Calculated properties

monoclinic Ni2InGe (nickel indium germanide) [No. 11] | DFT (r2SCAN) | 46 component of the elastic stiffness tensor in Voigt notation -11.3 GPa